r2SCAN+rVV10 gives La3BiTe2 (P-3m1, No. 164) a ΔE_hull of 5 meV per atom, a cohesive energy per atom of 5.05 eV atom⁻¹, an electronic density of states at the Fermi level N(EF) of 0.53 per eV per atom, a bare linear specific-heat coefficient γb of 7.44 mJ/(mol K²), a ρ of 7.05 g/cm³ and a ΔEf with SOC of -1.665 eV atom⁻¹.
r²SCAN gives Sr2NiIr3Sn4 (P-4m2, No. 115) a ΔE_hull of 30 meV per atom, a cohesive energy per atom of 4.74 eV atom⁻¹, an electronic density of states at the Fermi level N(EF) of 0.68 per eV per atom, a bare linear specific-heat coefficient γb of 16.0 mJ/(mol K²), a ρ of 9.65 g/cm³ and a ΔEf with SOC of -0.462 eV atom⁻¹.
r²SCAN predicts that Ca2MnNi3As4 (P-4m2) has a ΔE_hull of 34 meV per atom, a cohesive energy per atom of 4.02 eV atom⁻¹, an electronic density of states at the Fermi level N(EF) of 0.33 per eV per atom, a bare linear specific-heat coefficient γb of 7.7 mJ/(mol K²) and a ρ of 6.02 g/cm³.
r²SCAN gives RhPt2Ge4 (R-3m, No. 166) a ΔE_hull of 104 meV per atom, a cohesive energy per atom of 4.98 eV atom⁻¹, an electronic density of states at the Fermi level N(EF) of 0.34 per eV per atom, a bare linear specific-heat coefficient γb of 5.53 mJ/(mol K²), a ρ of 10.81 g/cm³ and a ΔEf with SOC of -0.353 eV atom⁻¹.
r²SCAN gives NbNi2P2 (P-3m1) a ΔE_hull of 6 meV per atom, a cohesive energy per atom of 5.26 eV atom⁻¹, an electronic density of states at the Fermi level N(EF) of 0.60 per eV per atom, a bare linear specific-heat coefficient γb of 7.10 mJ/(mol K²) and a ρ of 6.71 g/cm³.
r²SCAN predicts that Ca6MgAl2 (Immm, No. 71) has a ΔE_hull of 44 meV per atom, a cohesive energy per atom of 2.51 eV atom⁻¹, an electronic density of states at the Fermi level N(EF) of 0.82 per eV per atom, a bare linear specific-heat coefficient γb of 17.46 mJ/(mol K²) and a ρ of 1.74 g/cm³.
r²SCAN predicts that FeGa2Al6 (P-62m) has a ΔE_hull of 57 meV per atom, a cohesive energy per atom of 3.59 eV atom⁻¹, an electronic density of states at the Fermi level N(EF) of 0.23 per eV per atom, a bare linear specific-heat coefficient γb of 4.86 mJ/(mol K²) and a ρ of 4.27 g/cm³.
r²SCAN predicts that NbCo5Ga4 (P4/mmm) has a ΔE_hull of 67 meV per atom, a cohesive energy per atom of 4.33 eV atom⁻¹, an electronic density of states at the Fermi level N(EF) of 0.32 per eV per atom, a bare linear specific-heat coefficient γb of 7.5 mJ/(mol K²) and a ρ of 8.99 g/cm³.